| Crystal | Symmetry | Functional | Remark | Result |
|---|---|---|---|---|
| CaLa2Se3 | P-3m1 | GGA-PBEsol | - | unit cell volume 160.0 Å³; number of formula units Z 1 |
| Mg1 O2 Sn1 | P2₁/m | PBE+D3(BJ) | - | unit cell volume 128.0 Å³; number of formula units Z 2; volume per atom 16.00 Å³ |
| Ba2 O6 Po1 Th1 | R-3 | r²SCAN | - | unit cell volume (hexagonal axes, 30 atoms) 530.1 Å³ |
| As2 Cu1 Y1 Zn1 | P3m1 | r²SCAN+rVV10 | - | unit cell volume (Z = 1) 96.20 Å³ |
| Li5Pt | P-62m | TPSS | - | unit cell volume 92.32 Å³; number of formula units Z 1 |
| Hf1 Ir3 | Pm-3m | GGA-PBE | - | unit cell volume (Z = 1) 62.31 Å³; volume per atom 15.58 Å³ |
| Ag2 Hg1 I4 | I-42m | r²SCAN | - | unit cell volume (Z = 2) 538.5 Å³ |
| As4 Ga2 P1 Sb3 | R3m | PET-OMat-S (machine-learned potential) | doubtful: the cells may differ in a second way, such as a distortion that only some of them made, so their differences needn't come from the stated change | unit cell volume (hexagonal axes) 754.2 Å³; number of formula units Z 3; volume per atom 25.14 Å³ |
| C2 Ta3 | R-3m | r²SCAN+rVV10 | - | unit cell volume (hexagonal axes, Z = 3) 189.6 Å³; volume per atom 12.64 Å³ |
| Co3 Ti4 | P6₃/m | GGA-PBEsol | - | unit cell volume 186.2 Å³; number of formula units Z 2 |
| As1 Mn3 P2 Ru3 | P-62m | PET-OMat-S (machine-learned potential) | - | unit cell volume (9 atoms) 124.0 Å³; volume per atom 13.78 Å³ |
| Bi1 Rh3 S6 | R-3m | r²SCAN+rVV10 | - | unit cell volume (hexagonal axes, 30 atoms) 570.3 Å³ |
| F5 Fe4 O3 | Amm2 | SevenNet-l3i5 (machine-learned potential) | - | unit cell volume 284.1 Å³; number of atoms in the cell 24 |
| Na2SrSiO4 | I-42m | MACE-MPA-0 (machine-learned potential) | - | unit cell volume 219.2 Å³; number of atoms in the cell 16 |
| CuCrO₄ (copper(II) chromate) | P-1 | r²SCAN+U | - | unit cell volume 149.8 Å³; number of atoms in the cell 12 |
| Li1 Nb1 Rh1 Tl1 | F-43m | optB88-vdW | - | unit cell volume (16 atoms) 262.4 Å³ |
| Co5 Ta3 | R-3m | r²SCAN | - | unit cell volume (hexagonal axes) 952.6 Å³; number of atoms in the cell 72 |
| Bi2 Se4 Sr3 Te2 | R-3m | HSE06+D3(BJ) | - | unit cell volume (hexagonal axes, 33 atoms) 988.8 Å³ |
| In3 Nb5 | Cmmm | HSE12s | - | unit cell volume (Z = 2) 302.9 Å³ |
| Pt1 Se1 | P4₂/m | r²SCAN | - | unit cell volume (Z = 8) 317.6 Å³; volume per atom 19.85 Å³ |
| Al1 C1 Li1 | P6₃mc | r²SCAN+rVV10 | - | unit cell volume (Z = 2) 58.62 Å³ |
| Na1 O5 P1 Ti1 | C2/c | GGA-PBEsol | - | unit cell volume 362.4 Å³; number of formula units Z 4 |
| Ba2 Cr1 O6 Ru1 | P-3m1 | r²SCAN | - | unit cell volume (30 atoms) 390.6 Å³ |
| Hf1 S4 Ti1 | C2/m | r²SCAN+D3(BJ) | - | unit cell volume 249.0 Å³; number of formula units Z 2 |
| LaAlH6 | R-3m | r²SCAN | - | unit cell volume (hexagonal axes) 231.6 Å³; number of formula units Z 3 |
| Zr2TaNi4Si4 | Imm2 | MACE-MPA-0 (machine-learned potential) | - | unit cell volume (Z = 2) 306.5 Å³ |
| Bi1 La1 Sb1 Y1 | R3m | HSE | - | unit cell volume (hexagonal axes) 396.1 Å³; number of atoms in the cell 12 |
| As1 Bi1 Se2 Te1 | R3m | r²SCAN+D3(BJ) | - | unit cell volume (hexagonal axes, 15 atoms) 412.9 Å³ |
| Hf3 O8 W1 | Immm | GGA-PBEsol | - | unit cell volume (Z = 2) 292.1 Å³; volume per atom 12.17 Å³ |
| Ir3CuZn4 | Cmcm | SevenNet-0 (machine-learned potential) | - | unit cell volume 445.3 Å³; number of formula units Z 4; volume per atom 13.92 Å³ |
| LiVO3 | Cmce | r²SCAN+rVV10 | - | unit cell volume (40 atoms) 532.4 Å³; volume per atom 13.31 Å³ |
| TiBiSc2O6 | R32 | MACE-MPA-0 (machine-learned potential) | - | unit cell volume (hexagonal axes, Z = 3) 383.2 Å³ |